Compound	Symmetry	Case	Theory	Remark	Magnetization M [Bohr magnetons per atom]
Ti6C5	C2/m	-	DFT-LDA	-	0.0
Ba5Bi2O2	P4/mmm	-	r2SCAN+rVV10	-	0.0
Fe3Rh2Ir3	Pmmm	-	r²SCAN	-	0.4
Mo3CoP4	Pnnm	-	r2SCAN+rVV10	-	0.0
Sc4Ir7As6	Im-3m	-	r²SCAN	-	0.0
patronite vanadium tetrasulfide	C2/c	-	r²SCAN	-	0.0
K2Cu2TiTe4	P4_2/mcm	-	r²SCAN	-	0.0
ZnHfN2	Pna2_1	-	r²SCAN	-	0.0
Ge7SiO16	Fmmm	-	r²SCAN	-	0.0
KU2N2Te2	I4/mmm	-	r²SCAN	-	0.4
Zn2PI	I-42d	-	r2SCAN+rVV10	-	0.0
Ba2CoF6	I4/mmm	-	HSE	-	0.3
YbMnSb2	P4/nmm	parallel spin alignment	GGA-PBEsol	4f moments left out	0.9
TiTaCoAl5	P4/mmm	-	HSE	not the ground state	0.4
C15 ZrCo2	Fd-3m	-	r²SCAN	-	0.7
Rb2Cu3NpF12	C2	-	r2SCAN+U+rVV10	-	0.0
V5Sb(PO4)6	P1	-	r2SCAN+U	-	0.1
dorallcharite (TlFe3(SO4)2(OH)6)	-	-	r2SCAN+U	-	0.2
K2Ag2US4	C2/m	-	r²SCAN	-	0.2
Mg11Al6Ti6O32	R32	-	HSE	-	0.0
GaCr(BO3)2	R-3	-	r2SCAN+U	-	0.3
K2MnPu2Se6	C2/m	-	r2SCAN+rVV10	-	1.2
CaPb2	P-3m1	-	optB86b-vdW	-	0.0
Fe6CoPt5	Immm	-	r²SCAN	-	1.9